We ran HSE06 hybrid DFT on a neutral vacant Te site in copper gallium telluride (CuGa2Te4) (P-42m, no. 111) (calculated in a cell of 28 atoms) and found that its density of states N(E) averaged over approximately EF ± 0.4 eV is 0.322 states/eV per atom. We ran r²SCAN+rVV10 on Pm-3m ThRh3(100) on Fm-3m ThP(100) and found that its W_sep is 4.31 J/m^2, its smallest cross-interface atomic separation is 2.52 Å and its V_CPD is 1.87 eV. We ran r2SCAN meta-GGA on Ac2 Be2 O7 Si1 (P-421m, no. 113) and found that its convex hull distance ΔE_hull is 28 meV atom⁻¹, its cohesion energy is 6.63 eV per atom, its volumetric mass density is 6.72 g/cm3 and its formation energy E_f calculated with spin–orbit coupling (SOC) is -3.357 eV per atom. When intermetallic Ta2Co3Ni (R-3m, no. 166) is calculated with PBEsol+SOC, the density of states N(E) averaged over approximately EF ± 0.4 eV is 1.364 states/eV per atom. We ran r2SCAN meta-GGA on calcium magnesium arsenide (CaMg2As2) (P-3m1, no. 164) and found that its shear modulus of elasticity is 41 GPa and its modulus of elasticity is 98 GPa. When TlBiO2 (R3m) is calculated with rev-vdW-DF2, the formation energy per atom is -0.97 eV per atom. We ran r²SCAN+rVV10 on Cl6 Sb1 Tl1 (C2/c, no. 15) and found that its thallium 6s occupation number per atom is 2.0, its occupied Tl 6s band center relative to the valence band maximum is -2.42 eV, its thallium 6p occupation number per atom is 0.7, its antimony 5s occupation number per atom is 1.3, its occupied Sb 5s band center relative to the valence band maximum is -10.04 eV and its antimony 5p occupation number per atom is 2.2. We ran r²SCAN+D3(BJ) on ordered GaTe0.5S0.5 (R3m, no. 160) (at 4 GPa) and found that its atomic volume is 23.5 A^3/atom. When BaGaTaO5 (C2/c) is calculated with r2SCAN meta-GGA, the m*_DOS (electrons) is 0.79 m0, the Nc at 300 K is 1.8e+19 cm^-3, the gap to the next-higher conduction band is 0.40 eV, the effective mass (holes) is 3.6 m0, the density of states effective mass of holes is 6.0 m0 and the effective density of states in the valence band at 300 K is 3.7e+20 cm^-3. We ran PET-MAD-S 1.6 (machine-learned potential) on zirconium rhodium boride (Zr2Rh6B) (Fm-3m, no. 225) (remark: without LO-TO splitting) and found that its highest optical phonon frequency at Γ is 600 cm^-1. We ran r2SCAN meta-GGA on the (100) surface of LuCo4Ge2 (P42/mnm) and found that its specific surface energy is 1.82 J/m^2. When magnesium titanium nitride (MgTiN2) (R-3m, no. 166) is calculated with r²SCAN+SOC (remark: The undoped crystal's own electrons and holes change the coefficient by 10 μV/K or more up to 10¹⁸ per cm³ at 600 K and up to 10¹⁹ at 900 K, and the second set's often at heavier doping and lower temperature too. Those values hang on the gap, and on giving electrons and holes the same relaxation time. r2SCAN usually makes a gap too narrow. HSE06 gives these bands a gap of 1.27 eV), the undoped Seebeck coefficient at 600 K is -41 μV K⁻¹ and the undoped Seebeck coefficient at 900 K is -42 μV K⁻¹. We ran r²SCAN+rVV10 on Fr1 Lu1 Po2 (R-3m, no. 166) and found that its formation energy per atom is -1.26 eV per atom. We ran MACE-MPA-0 (machine-learned potential) on intermetallic CaYPd4Mg2 (P-6m2, no. 187) and found that its formation energy per atom is -0.75 eV per atom. We ran r2SCAN meta-GGA on intermetallic Y3Mg7Ir4 (C2/m, no. 12) and found that its mean Bader basin volume V_Bader of Y is 16.8 Å3, its mean Bader basin volume V_Bader of Mg is 7.8 Å3 and its mean Bader basin volume V_Bader of Ir is 44.8 Å3. We ran PBEsol+DMFT at 600 K with a fixed double counting, paramagnetic on Co2Pd3 (I4/mmm) (double counting: fixed, kelvin: 600) and found that its DMFT bandgap Eg in the PM phase is 0.0 eV, its max. long-lived local moment mz (DMFT, PM phase) is 1.90 μ_B and its maximum instantaneous local moment along a single axis (DMFT) is 1.99 μ_B. When intermetallic PtCuAuZn (Pmmm, no. 47) is calculated with r2SCAN meta-GGA, the C11 is 219 GPa, the C12 is 150 GPa, the C13 is 143 GPa, the C22 is 253 GPa, the C23 is 158 GPa and the C33 is 249 GPa. We ran r²SCAN+rVV10 on Hf1 N2 O7 (C2/c, no. 15) and found that its calculated bandgap energy is 3.01 eV. We ran PET-OMat-S (machine-learned potential) on iron cobalt silicide (FeCo3Si2) (Cm, no. 8) (ordered Cm structure with 38% unlike-atom pairs) (remark: doubtful) and found that its energy relative to the C2/m ordering with 47% unlike pairs is 21.05 meV atom⁻¹. When intermetallic Sc4RhPd2Zn (R-3m, no. 166) is calculated with r2SCAN meta-GGA, the DOS at EF is 0.56 per eV per atom. We ran r2SCAN meta-GGA on monoclinic LiYO2 (P21/c, no. 14) and found that its formation energy per atom is -3.16 eV per atom. We ran r²SCAN+rVV10 on cesium hafnium sulfide (CsHfS3) (C2/c, no. 15) and found that its cesium electric field gradient (Vzz) is 4.11 ×10²¹ V/m², its ηQ(Cs) is 0.54, its magnitude of the Cs quadrupole coupling constant is 0.341 MHz and its frequency of the uppermost Cs NQR line is 0.071 MHz. When TaNb2Ni2Al7 (Cm) (+3% uniaxial strain along [010]) is calculated with PET-OMat-S (machine-learned potential), the energy difference ΔE with respect to the unstrained lattice is 10.29 meV atom⁻¹ and the uniaxial stress (tension positive) is 6.838 GPa. We ran r²SCAN+U on lanthanum yttrium chromium oxide (LaYCr2O8) (I-4m2, no. 119) and found that its lanthanum electric field gradient (Vzz) is 1.18 ×10²¹ V/m², its ηQ(La) is 0.00, its magnitude of the La quadrupole coupling constant is 5.87 MHz, its frequency of the uppermost La NQR line is 1.26 MHz, its yttrium electric field gradient (Vzz) is 1.01 ×10²¹ V/m² and its ηQ(Y) is 0.00.